Compound	Space group	System	Functional	Remark	Result
hexagonal BaTiO3	P63/mmc	-	DFT-r2SCAN	-	n-type DOS effective mass 0.79 m0; Nc at 300 K 1.8e+19 cm^-3; ΔE to next CB 0.13 eV; hole mass 2.6 m0; hole density-of-states effective mass 2.7 m0; valence band effective density of states Nv at 300 K 1.1e+20 cm^-3
AgBaSSe₂Y	Cmcm, orthorhombic	CB electrons	HSE06 + SOC	-	S at carrier concentration 1e+18 cm⁻³ and T = 900 K -579 uV/K; S at carrier concentration 1e+19 cm⁻³ and T = 900 K -382 uV/K; S at carrier concentration 1e+20 cm⁻³ and T = 900 K -195 uV/K; S at carrier concentration 1e+21 cm⁻³ and T = 900 K -64 uV/K
Al₃Pd₄Sc	R3̄m, rhombohedral	-	Meep, on r2SCAN	-	wire-grid PER at 365 nm 20.0 dB; pass-axis transmittance of the wire grid at 365 nm 65 %
Br₄Mn	C2/c, monoclinic	-	r2SCAN+U+rVV10	-	local magnetic moment on Mn 3.67 μ_B
Bi₅O₉Sr	P1, triclinic	-	r2SCAN+rVV10	-	bulk modulus K 56 GPa
GaPt₄Sn₃Y₂	P4̄m2, tetragonal	-	DFT-r2SCAN	-	unscreened free-carrier plasma energy ħω_p 4.72 eV; lowest principal unscreened plasma frequency 3.51 eV; lowest plasmon frequency 14.17 eV; plasmonic quality factor −ε1/ε2 at 633 nm 0.20; solar absorptance of an opaque sample 42 %; visible light transmittance of a 10 nm film 38 %
trigonal Pr₂O₂S (011̄1)/rhombohedral MgCN₂ (011̄2) interface	-	-	r2SCAN+rVV10	-	work of separation 0.68 J/m²; shortest interatomic distance across the interface 2.02 Å; interface dipole 0.35 eV
Ca6Ni5O15	P21	at 600 K	r2SCAN+U	-	single-grain lattice thermal conductivity κl (a axis, 100 nm grain) 2.2 W/(m·K); lattice contribution to the thermal conductivity along b within one grain of size 100 nm 1.4 W/(m·K); c-axis lattice thermal conductivity of a single 100 nm grain 2.6 W/(m·K)
BaSrCrO4	P21/m	-	r2SCAN+U	-	ΔE_hull 49 meV per atom; crystal density 4.77 g/cm³
Dy₃GaO₆	Cmc2₁, orthorhombic	at T = 300 K	DFT-r2SCAN	-	single-grain lattice thermal conductivity κl (a axis, 100 nm grain) 3.3 W/(m·K); lattice contribution to the thermal conductivity along b within one grain of size 100 nm 3.0 W/(m·K); c-axis lattice thermal conductivity of a single 100 nm grain 4.3 W/(m·K)
ordered GaP₀.₅As₀.₂₅Sb₀.₂₅	Pmm2, orthorhombic	-	DFT-PBEsol	-	polycrystalline transverse sound velocity 2.971 km s⁻¹; Debye temperature from elastic constants 346.7 K
Cl₈CrGe₂Tl	P3̄, trigonal	-	r2SCAN+U+rVV10	-	average partial charge on thallium by Bader partitioning 0.81 e; average partial charge on chromium by Bader partitioning 1.65 e; average partial charge on germanium by Bader partitioning 1.19 e; average partial charge on chlorine by Bader partitioning -0.60 e
Bi₂Mo₄O₁₆Sr	C2/c, monoclinic	-	DFT-r2SCAN	-	ΔE_hull 5 meV per atom; E_coh per atom 5.36 eV atom⁻¹; crystal density 5.92 g/cm³; formation energy E_f calculated with spin–orbit coupling (SOC) -2.080 eV atom⁻¹
Na4Tl3CoO8	R-3m	-	r2SCAN shifted to the HSE06 gap	-	index of refraction at 589 nm for light polarized perpendicular to the c-axis 2.38; refractive index along the c axis at 589 nm 2.10
Nb2Se9	P-1	-	DFT-r2SCAN	-	temperature coefficient of the valence band edge at 300 K (fixed lattice) 0.55 meV/K; zero-point shift ΔE_VBM without lattice expansion 75 meV; phonon-induced shift of the valence band top at T = 300 K in a fixed cell 193 meV
CoTi	Pm3̄m, cubic	-3.6% [111] uniaxial strain	DFT-r2SCAN	-	density of electronic states g(E) within roughly 0.2 eV on either side of the Fermi level 0.597 states/eV per atom; average Fermi velocity 4.338 10⁵ m/s; spin polarisation of the electronic states near the Fermi level 68.74 %
BaMg₂Sb₂	P3̄m1, trigonal	small electron polaron	r2SCAN+rVV10	no self-trapped carrier was found	energy gain upon self-trapping 0.00 eV
ordered Mg₀.₅Hg₀.₂₅Cd₀.₂₅Se	I4̄2m, tetragonal	Cr_{Mg} center	r2SCAN+rVV10 with HSE06 band edges	-	trap level Et − Ev (+2/+1) 0.29 eV; trap depth Ec − Et (+2/+1) 1.69 eV; trap level Et − Ev (+1/0) 0.98 eV; trap depth Ec − Et (+1/0) 1.00 eV
half-Heusler MgNiSb	F-43m	-	DFT-PBEsol	-	formation energy from the elements -0.42 eV atom⁻¹
GeRu₃Sc₃Si₂	P6̄2m, hexagonal	-	DFT-r2SCAN	-	average partial charge on scandium by Bader partitioning 1.58 e; average partial charge on ruthenium by Bader partitioning -0.87 e; average partial charge on germanium by Bader partitioning -0.18 e; average partial charge on silicon by Bader partitioning -0.98 e
TlInS2	C2/c	-	r2SCAN+rVV10	-	formation energy from the elements -0.68 eV atom⁻¹
BaBiLaO₆Sr	Pc, monoclinic	-	DFT-r2SCAN	-	average partial charge on barium by Bader partitioning 1.58 e; average partial charge on strontium by Bader partitioning 1.59 e; average partial charge on lanthanum by Bader partitioning 2.15 e; average partial charge on bismuth by Bader partitioning 2.55 e; average partial charge on oxygen by Bader partitioning -1.31 e
AuScO	Pbam	-	r2SCAN+rVV10	-	crystal density 9.62 g/cm³; energy relative to competing phases 94 meV per atom; E_coh per atom 6.01 eV atom⁻¹; N(EF) 0.15 per eV per atom
O₆PbSe₂	P2₁/c, monoclinic	-	WC	-	volume per atom 16.4 Å³ per atom
Mg11RuW12O48	P2	-	r2SCANh	-	formation energy from the elements -2.52 eV atom⁻¹
CdSnTe₄Zn₂	I4̄, tetragonal	+1.5% [001] uniaxial strain	PET-OMat-S (machine-learned potential)	-	lowest zone-center optical phonon frequency (negative if imaginary) 46.49 cm⁻¹
Ta₂Te	P4/nmm, tetragonal	-	r2SCAN+rVV10	-	elastic constant C11 186 GPa; elastic constant C12 85.4 GPa; elastic constant C13 37.1 GPa; elastic constant C33 70.5 GPa; elastic constant C44 11.0 GPa; elastic constant C66 72.4 GPa
BaGaNi	P2₁3, cubic	-	DFT-r2SCAN	-	colour parameter L* 78; CIE 1976 a* coordinate -3; b* coordinate in CIELAB colour space 6; chroma C* 7
Li₃O₁₀V₅	P1̄, triclinic	-	r2SCAN+U	-	number of electrons in occupied 3d states per V atom 3.1; occupied V 3d band center relative to the valence band maximum -3.10 eV; number of electrons in occupied 2p states per O atom 5.0; occupied O 2p band center relative to the valence band maximum -4.37 eV
Ag₃S₂Se₂V	Cmm2, orthorhombic	-	r2SCAN + SOC	The undoped crystal's own electrons and holes change the coefficient by 10 μV/K or more up to 10¹⁸ per cm³ at 600 K and up to 10¹⁹ at 900 K, and the second set's often at heavier doping and lower temperature too. Those values hang on the gap, and on giving electrons and holes the same relaxation time. r2SCAN usually makes a gap too narrow. HSE06 gives these bands a gap of 1.57 eV	σ/τ at zero doping and T = 600 K 0.0096 ×10¹⁸ per Ω m s; σ/τ at zero doping and T = 900 K 0.22 ×10¹⁸ per Ω m s
SiICl2	C2/m	-	r2SCAN+rVV10	-	computed E_gap 3.90 eV
ordered Rb₀.₅Li₀.₅LaSe₂	Cmcm, orthorhombic	at T = 300 K	r2SCAN+rVV10	-	50% thermal conductivity accumulation frequency 39 cm⁻¹; 90% thermal conductivity accumulation frequency 103 cm⁻¹